Simulation summary

We ran r²SCAN on US2O9 (P-1) and found that its bulk over shear modulus is 1.85, its longitudinal sound speed is 3.40 km/s, its transverse sound speed is 1.91 km/s, its mean sound speed is 2.12 km/s, its Debye temperature is 260 K and its minimum lattice thermal conductivity is 0.68 W/(m K). When Ba2Cu5F14 (C2/c) is calculated with r²SCAN, the bulk over shear modulus is 4.17, the longitudinal sound speed is 3.99 km/s, the transverse sound speed is 1.70 km/s, the mean sound speed is 1.92 km/s, the Debye temperature is 242 K and the minimum lattice thermal conductivity is 0.74 W/(m K). When V2W2Al (C2/m) is calculated with r²SCAN (remark: metallic, and in good metals electrons carry most of the heat), the bulk over shear modulus is 1.97, the longitudinal sound speed is 5.48 km/s, the transverse sound speed is 3.02 km/s, the mean sound speed is 3.36 km/s, the Debye temperature is 408 K and the minimum lattice thermal conductivity is 1.1 W/(m K). When B2PTa5 (No. 140) is calculated with r²SCAN (remark: metallic, and in good metals electrons carry most of the heat), the bulk over shear modulus is 1.45, the longitudinal sound speed is 5.93 km/s, the transverse sound speed is 3.56 km/s, the mean sound speed is 3.94 km/s, the Debye temperature is 490 K and the minimum lattice thermal conductivity is 1.3 W/(m K).